1. AuAl2 (C1) with the Al-richness parameter set to 0.9: PBE surface energies in the Wulff construction {100} facet fraction 1.16 %